Simulation summary

- a-Zr0.7Ti0.3O2/GaN interface: dielectric-dependent PBE0 (remark: a learned potential made the glass) computed energy gap of the insulator 4.975 eV
- a-Al0.5Ga0.5O0.91N0.39/GaN interface: dielectric-dependent PBE0 (remark: a learned potential made the glass) computed energy gap of the insulator 4.28 eV
- a-Nb0.9Ga0.1O2.4/4H-SiC interface: dielectric-dependent PBE0 (remark: a learned potential made the glass) computed energy gap of the insulator 5.408 eV
- a-Al0.5Ta0.5O1.71N0.19/ML MoSe2 interface: dielectric-dependent PBE0 (remark: a learned potential made the glass; this method failed its lab check) computed energy gap of the insulator 5.343 eV
- a-Ta0.9Zr0.1O2.45/4H-SiC interface: dielectric-dependent PBE0 (remark: a learned potential made the glass) computed energy gap of the insulator 5.62 eV
- amorphous Al0.8Hf0.2O1.6 on 4H-SiC: dielectric-dependent PBE0 (remark: a learned potential made the glass) computed energy gap of the insulator 7.08 eV